Computed values

According to r2SCAN+U, FeCr(PO4)2 (R3) has a mean Fe Bader volume of 7.5 Å^3, a mean Cr Bader volume of 8.4 Å^3, a mean P Bader volume of 2.8 Å^3 and a mean O Bader volume of 14.7 Å^3. At the r2SCAN+rVV10 level, Zn$_2$P$_2$Se$_6$ (R$\bar{3}$) shows a mean Zn Bader volume of 12.5 Å^3, a mean P Bader volume of 14.8 Å^3 and a mean Se Bader volume of 28.8 Å^3. According to r²SCAN, Pt$_2$As (P6$_3$/mmc) has a mean Pt Bader volume of 18.4 Å^3 and a mean As Bader volume of 14.4 Å^3. According to r2SCAN+rVV10, K3IrCl6 (P21/c) has a mean K Bader volume of 20.8 Å^3, a mean Ir Bader volume of 14.9 Å^3 and a mean Cl Bader volume of 29.7 Å^3. At the r²SCAN level, LiAcW$_2$O$_8$ (P$\bar{1}$) shows a mean Li Bader volume of 3.6 Å^3, a mean Ac Bader volume of 21.2 Å^3, a mean W Bader volume of 9.2 Å^3 and a mean O Bader volume of 15.6 Å^3. According to r²SCAN, Mg$_{16}$ZrAl$_{12}$ (R3m) has a mean Mg Bader volume of 8.2 Å^3, a mean Zr Bader volume of 21.8 Å^3 and a mean Al Bader volume of 34.5 Å^3. At the r²SCAN level, LaZn$_2$Si$_2$ (I4/mmm) shows a mean La Bader volume of 21.9 Å^3, a mean Zn Bader volume of 15.1 Å^3 and a mean Si Bader volume of 20.5 Å^3. At the r²SCAN level, PdCu2Au2 (Cmc21) shows a mean Pd Bader volume of 15.7 Å^3, a mean Cu Bader volume of 11.3 Å^3 and a mean Au Bader volume of 18.0 Å^3. At the r²SCAN level, Sc$_6$Ru$_5$Zn (Immm) shows a mean Sc Bader volume of 10.3 Å^3, a mean Ru Bader volume of 23.5 Å^3 and a mean Zn Bader volume of 19.6 Å^3. At the r²SCAN level, Ta2Nb3Mo2 (C2/m) shows a mean Ta Bader volume of 17.5 Å^3, a mean Nb Bader volume of 16.4 Å^3 and a mean Mo Bader volume of 18.4 Å^3. According to r²SCAN, Y2CrZnAs2O2 (P-4m2) has a mean Y Bader volume of 13.9 Å^3, a mean Cr Bader volume of 13.2 Å^3, a mean Zn Bader volume of 14.1 Å^3, a mean As Bader volume of 28.4 Å^3 and a mean O Bader volume of 13.1 Å^3. According to r2SCAN+rVV10, Sr$_6$BiSb$_2$P (P2$_1$/c) has a mean Sr Bader volume of 23.9 Å^3, a mean Bi Bader volume of 63.6 Å^3, a mean Sb Bader volume of 68.2 Å^3 and a mean P Bader volume of 47.0 Å^3. At the r²SCAN level, HfVSi (Pnma) shows a mean Hf Bader volume of 14.5 Å^3, a mean V Bader volume of 12.5 Å^3 and a mean Si Bader volume of 20.5 Å^3. At the r²SCAN level, rock-salt AgF shows a mean Ag Bader volume of 18.0 Å^3 and a mean F Bader volume of 11.8 Å^3. According to r2SCAN+rVV10, RbTlS (Pnma) has a mean Rb Bader volume of 28.2 Å^3, a mean Tl Bader volume of 36.1 Å^3 and a mean S Bader volume of 32.4 Å^3. At the r²SCAN level, Zr$_2$RuAl$_3$ (P6$_3$/mmc) shows a mean Zr Bader volume of 16.1 Å^3, a mean Ru Bader volume of 31.4 Å^3 and a mean Al Bader volume of 13.0 Å^3. According to r2SCAN+rVV10, C13H18N2O2S (P-1) has a mean C Bader volume of 9.6 Å^3, a mean H Bader volume of 6.4 Å^3, a mean O Bader volume of 17.4 Å^3, a mean N Bader volume of 13.5 Å^3 and a mean S Bader volume of 5.6 Å^3. At the r²SCAN level, ZrRhIrSn (F-43m) shows a mean Zr Bader volume of 12.5 Å^3, a mean Rh Bader volume of 18.2 Å^3, a mean Ir Bader volume of 21.8 Å^3 and a mean Sn Bader volume of 16.5 Å^3. According to r²SCAN, Ba$_2$Au$_3$InSn$_4$ (P$\bar{4}$m2) has a mean Ba Bader volume of 27.6 Å^3, a mean Au Bader volume of 28.8 Å^3, a mean In Bader volume of 24.9 Å^3 and a mean Sn Bader volume of 26.0 Å^3. At the r²SCAN level, AgInMo$_2$O$_8$ (P$\bar{3}$m1) shows a mean Ag Bader volume of 18.9 Å^3, a mean In Bader volume of 11.4 Å^3, a mean Mo Bader volume of 11.1 Å^3 and a mean O Bader volume of 16.9 Å^3. According to r²SCAN, BaCu2Ga5 (Immm) has a mean Ba Bader volume of 25.3 Å^3, a mean Cu Bader volume of 15.8 Å^3 and a mean Ga Bader volume of 18.6 Å^3. According to r²SCAN, Ca$_3$Pd$_2$Zn$_7$ (R$\bar{3}$m) has a mean Ca Bader volume of 14.4 Å^3, a mean Pd Bader volume of 20.8 Å^3 and a mean Zn Bader volume of 19.4 Å^3. According to r2SCAN+U, Rb$_4$BiPu$_3$O$_{12}$ (P$\bar{1}$) has a mean Rb Bader volume of 23.1 Å^3, a mean Bi Bader volume of 18.4 Å^3, a mean Pu Bader volume of 14.4 Å^3 and a mean O Bader volume of 15.0 Å^3. At the r2SCAN+rVV10 level, C$_5$H$_6$N$_2$O$_2$S (P$\bar{1}$) shows a mean C Bader volume of 7.3 Å^3, a mean H Bader volume of 5.2 Å^3, a mean O Bader volume of 17.2 Å^3, a mean N Bader volume of 12.7 Å^3 and a mean S Bader volume of 31.0 Å^3. At the r2SCAN+rVV10 level, La4Mn3Sb8 (I-42m) shows a mean La Bader volume of 23.5 Å^3, a mean Mn Bader volume of 16.0 Å^3 and a mean Sb Bader volume of 34.4 Å^3. At the r²SCAN level, Zr$_3$N$_2$ (R$\bar{3}$c) shows a mean Zr Bader volume of 15.9 Å^3 and a mean N Bader volume of 12.3 Å^3. According to r²SCAN, Am$_2$BN$_2$I (P2$_1$/m) has a mean Am Bader volume of 24.0 Å^3, a mean B Bader volume of 3.8 Å^3, a mean N Bader volume of 19.4 Å^3 and a mean I Bader volume of 44.5 Å^3. At the r²SCAN level, sternbergite (AgFe$_2$S$_3$) shows a mean Ag Bader volume of 20.9 Å^3, a mean Fe Bader volume of 12.0 Å^3 and a mean S Bader volume of 26.2 Å^3. At the r²SCAN level, Y$_2$Au$_4$Ga$_3$Ge (P$\bar{4}$m2) shows a mean Y Bader volume of 16.7 Å^3, a mean Au Bader volume of 24.7 Å^3, a mean Ga Bader volume of 15.4 Å^3 and a mean Ge Bader volume of 18.3 Å^3. According to r2SCAN+rVV10, AsSeCl (P21/c) has a mean As Bader volume of 19.2 Å^3, a mean Se Bader volume of 28.8 Å^3 and a mean Cl Bader volume of 29.9 Å^3. At the r²SCAN level, Sc$_3$CuSi$_2$ (Pnma) shows a mean Sc Bader volume of 12.2 Å^3, a mean Cu Bader volume of 18.6 Å^3 and a mean Si Bader volume of 27.6 Å^3. According to r²SCAN, VWRh$_6$ (P4/mmm) has a mean V Bader volume of 9.3 Å^3, a mean W Bader volume of 13.0 Å^3 and a mean Rh Bader volume of 14.7 Å^3.